DFT results

| crystal | space group | theory | result |
|---|---|---|---|
| Fe2C | I4/mcm | PET-OMat-S (machine-learned potential) | cell volume V (Z = 4) 104.7 Å³ |
| PtAgIrAu3 | P4mm | DFT-LDA | cell volume V (6 atoms) 94.80 Å³; volume per atom 15.80 Å³ |